First-principles data

r²SCAN with spin–orbit coupling run on VRuAs (space group F-43m, cubic), p-type conduction (remark: The undoped crystal's own electrons and holes change the coefficient by 10 μV/K or more up to 10¹⁹ per cm³ at 600 K and up to 10²⁰ at 900 K, and the second set's often at heavier doping and lower temperature too. Those values, of which some even have their sign reversed, hang on the gap, and on giving electrons and holes the same relaxation time. r2SCAN usually makes a gap too narrow. HSE06 gives these bands a gap of 1.08 eV) finished: Seebeck coefficient S at T = 600 K and doping concentration 1e+18 cm⁻³ = 38 uV/K, Seebeck coefficient S at T = 600 K and doping concentration 1e+19 cm⁻³ = 418 uV/K, Seebeck coefficient S at T = 600 K and doping concentration 1e+20 cm⁻³ = 335 uV/K, Seebeck coefficient S at T = 600 K and doping concentration 1e+21 cm⁻³ = 156 uV/K
r²SCAN+rVV10 run on Pnma Ru2Si(010) on F-43m ZrCoBi(110) (remark: this method failed a lab check: work of separation) finished: work per unit area to separate the interface into two free surfaces = 3.48 J m⁻²